Computed values

Formula, Space group, Theory, Result
monoclinic Mg3ZrO5, #12, r2SCAN, cell volume (36 atoms) 356.4 Å³; volume per atom 9.900 Å³
NiAs-type SnCu, -, LDA, cell volume (4 atoms) 71.36 Å³
MoN, Pm-3m, MS1, cell volume (6 atoms) 68.67 Å³
TaPtS4, P2/m, rev-vdW-DF2, cell volume 118.5 Å³; number of atoms in the cell 6; volume per atom 19.75 Å³
trigonal KIrAsO6, #149, r2SCAN, cell volume (9 atoms) 131.2 Å³; volume per atom 14.58 Å³
trigonal Re3S4Se2, #156, rev-vdW-DF2, cell volume 168.4 Å³; number of formula units Z 1
orthorhombic HfTi2ZrO8, #47, PBEsol, cell volume 137.7 Å³; number of atoms in the cell 12
Li2HfWO6, R3, PBE, cell volume (hexagonal axes) 326.1 Å³; number of formula units Z 3; volume per atom 10.87 Å³
monoclinic Cd5(BO3)3Br, #8, LDA, cell volume (Z = 2) 441.0 Å³
chalcopyrite silver aluminum ditelluride, -, PBE, cell volume (16 atoms) 502.7 Å³
Ca2HfO4, Pbam, MACE-MPA-0 (machine-learned potential), cell volume 188.2 Å³; number of atoms in the cell 14; volume per atom 13.44 Å³
hexagonal V4InSiC2, #187, HSE03, cell volume (8 atoms) 96.32 Å³
monoclinic CsCr5Se8, #12, r2SCAN, cell volume 627.8 Å³; number of formula units Z 2
monoclinic Zr2Ti3N5, #12, PBE, cell volume (20 atoms) 213.2 Å³
tetragonal In2SeCl4, #139, LDA, cell volume (14 atoms) 382.5 Å³
D022 NbAl3, I4/mmm, r2SCAN, cell volume 126.1 Å³; number of atoms in the cell 8
Nb4Ni3PtSi8, I-42m, PET-OMat-S (machine-learned potential), cell volume (32 atoms) 460.1 Å³
hexagonal La2HfN2Se2, #187, MACE-MPA-0 (machine-learned potential), cell volume (Z = 1) 149.1 Å³
monoclinic Y2ZnAl6, #12, PET-MAD-S 1.6 (machine-learned potential), cell volume (Z = 2) 342.1 Å³
tetragonal K3PaTe8, #121, r2SCAN+rVV10, cell volume (24 atoms) 945.6 Å³
tetragonal SrMg6In2, #123, r2SCAN, cell volume (9 atoms) 232.1 Å³
O3-sodium cobalt oxide, #166, PBEsol, "cell volume (hexagonal axes, 12 atoms) 111.3 Å³"
orthorhombic TaV2P, #63, r2SCAN, cell volume 223.0 Å³; number of atoms in the cell 16
tetragonal CaLa2Sb2, #127, r2SCAN+rVV10, cell volume 321.9 Å³; number of atoms in the cell 10
rhombohedral Pt2Co4Pd, #160, MACE-MPA-0 (machine-learned potential), cell volume (hexagonal axes) 280.0 Å³; number of formula units Z 3
tetragonal Hf4TaN4, #87, PET-OMat-S (machine-learned potential), cell volume 227.0 Å³; number of atoms in the cell 18
rhombohedral Sc2InS, #160, r2SCAN, cell volume (hexagonal axes) 252.9 Å³; number of atoms in the cell 12
cubic TaOsSb, #216, rev-vdW-DF2, cell volume (12 atoms) 238.6 Å³; volume per atom 19.88 Å³
orthorhombic Ag2CuZn3, #65, PET-OMat-S (machine-learned potential), cell volume 362.8 Å³; number of atoms in the cell 24; volume per atom 15.12 Å³
cubic La2Pt2O7, #227, PBEsol, cell volume (Z = 8) 1152 Å³
trigonal Ga2AlSb3, #156, MACE-MPA-0 (machine-learned potential), cell volume 179.0 Å³; number of formula units Z 1
monoclinic C2H5N3O3, #9, r2SCAN+rVV10, cell volume (52 atoms) 412.0 Å³